Calculated properties

1. In4AuPdSr2 (Amm2, #38), (100) slab, In-terminated, with In and SrPd beneath: r2SCAN meta-GGA work function φ 4.12 eV
2. Ca3Tl4F10 (I4/mmm, #139): HSE06 hybrid DFT calculated energy gap 5.25 eV